DFT results

r2SCAN run on CoNbHfSi2 in C2/m finished: elastic constant (C46) = 7.0 GPa
r2SCAN+U run on NiCu2F9 in C2 finished: elastic constant (C46) = -24.5 GPa
r2SCAN+rVV10 run on C10H10Br2O2 in Cc finished: elastic constant (C44) = 2.4 GPa, elastic constant (C55) = 6.6 GPa, elastic constant (C66) = 8.5 GPa, elastic constant (C15) = -3.6 GPa, elastic constant (C25) = -1.4 GPa, elastic constant (C35) = -4.2 GPa
r2SCAN run on ZrBaGe2O7 in C2 finished: elastic constant (C11) = 239 GPa, elastic constant (C12) = 65.1 GPa, elastic constant (C13) = 87.5 GPa, elastic constant (C22) = 132 GPa, elastic constant (C23) = 102 GPa, elastic constant (C33) = 178 GPa
r2SCAN run on ZrSmF7 in P21/c finished: elastic constant (C44) = 61.4 GPa, elastic constant (C55) = 44.3 GPa, elastic constant (C66) = 35.3 GPa, elastic constant (C15) = 20.5 GPa, elastic constant (C25) = -17.3 GPa, elastic constant (C35) = 0.4 GPa
r2SCAN run on Ga2Au3Ba in Cmcm finished: elastic constant (C11) = 101 GPa, elastic constant (C12) = 71.1 GPa, elastic constant (C13) = 56.0 GPa, elastic constant (C22) = 92.3 GPa, elastic constant (C23) = 57.1 GPa, elastic constant (C33) = 94.6 GPa
r2SCAN run on SrIrGa2 in P63/mmc finished: elastic constant (C11) = 164 GPa, elastic constant (C12) = 99.2 GPa, elastic constant (C13) = 29.1 GPa, elastic constant (C33) = 105 GPa, elastic constant (C44) = 29.4 GPa
r2SCAN+U run on Ga2MnAsO8 in Cmmm finished: elastic constant (C11) = 524 GPa, elastic constant (C12) = 43.0 GPa, elastic constant (C13) = 141 GPa, elastic constant (C22) = 314 GPa, elastic constant (C23) = 136 GPa, elastic constant (C33) = 487 GPa
r2SCAN run on RhRuSrP2 in I-4m2 finished: elastic constant (C11) = 239 GPa, elastic constant (C12) = 96.6 GPa, elastic constant (C13) = 51.0 GPa, elastic constant (C33) = 110 GPa, elastic constant (C44) = 20.9 GPa, elastic constant (C66) = 124 GPa
r2SCAN+rVV10 run on LaGaSe2 in Cm finished: elastic constant (C46) = 1.4 GPa
r2SCAN run on Sn2Fe8B3 in Pmmn finished: elastic constant (C44) = 77.3 GPa, elastic constant (C55) = 61.4 GPa, elastic constant (C66) = 101 GPa
r2SCAN run on PtNi3La4 in Pmm2 finished: elastic constant (C44) = 29.1 GPa, elastic constant (C55) = 13.7 GPa, elastic constant (C66) = 16.4 GPa
r2SCAN run on GaCo2Gd6 in Immm finished: elastic constant (C11) = 89.5 GPa, elastic constant (C12) = 33.5 GPa, elastic constant (C13) = 36.7 GPa, elastic constant (C22) = 84.0 GPa, elastic constant (C23) = 34.7 GPa, elastic constant (C33) = 68.1 GPa
r2SCAN run on La3RhSn3 in C2/m finished: elastic constant (C46) = 0.3 GPa
r2SCAN+rVV10 and r2SCAN run on In2S3 in Cmc21 finished: elastic constant (C11) = 97.7 GPa, elastic constant (C12) = 24.8 GPa, elastic constant (C13) = 39.4 GPa, elastic constant (C22) = 41.0 GPa, elastic constant (C23) = 12.9 GPa, elastic constant (C33) = 123 GPa
r2SCAN+rVV10 run on Bi4Ba7O in C2/m finished: elastic constant (C46) = -1.4 GPa
r2SCAN+U run on Ni2CaO4 in P2/c finished: elastic constant (C44) = 40.1 GPa, elastic constant (C55) = 29.8 GPa, elastic constant (C66) = 86.1 GPa, elastic constant (C15) = 3.3 GPa, elastic constant (C25) = 2.8 GPa, elastic constant (C35) = 6.3 GPa
r2SCAN run on Hf3NiPd3As4 in Pm finished: elastic constant (C46) = -3.8 GPa
r2SCAN run on Ir5Ru2Mn in I4/mmm finished: elastic constant (C11) = 527 GPa, elastic constant (C12) = 233 GPa, elastic constant (C13) = 205 GPa, elastic constant (C33) = 522 GPa, elastic constant (C44) = 230 GPa, elastic constant (C66) = 265 GPa
r2SCAN run on Ga7Ag2 in P-31m finished: elastic constant (C11) = 60.1 GPa, elastic constant (C12) = 60.6 GPa, elastic constant (C13) = 76.8 GPa, elastic constant (C33) = 84.1 GPa, elastic constant (C44) = 17.2 GPa, elastic constant (C15) = 0.0 GPa
r2SCAN run on ReUB4 in Pbam finished: elastic constant (C44) = 219 GPa, elastic constant (C55) = 239 GPa, elastic constant (C66) = 243 GPa
r2SCAN run on Mg6InSn2 in Immm finished: elastic constant (C44) = 14.6 GPa, elastic constant (C55) = 16.4 GPa, elastic constant (C66) = 9.4 GPa
r2SCAN run on CoFeTa4 in I422 finished: elastic constant (C11) = 301 GPa, elastic constant (C12) = 147 GPa, elastic constant (C13) = 172 GPa, elastic constant (C33) = 353 GPa, elastic constant (C44) = 68.6 GPa, elastic constant (C66) = 70.8 GPa
r2SCAN+U run on NiCrO5P in C2/c finished: elastic constant (C11) = 349 GPa, elastic constant (C12) = 132 GPa, elastic constant (C13) = 120 GPa, elastic constant (C22) = 309 GPa, elastic constant (C23) = 110 GPa, elastic constant (C33) = 241 GPa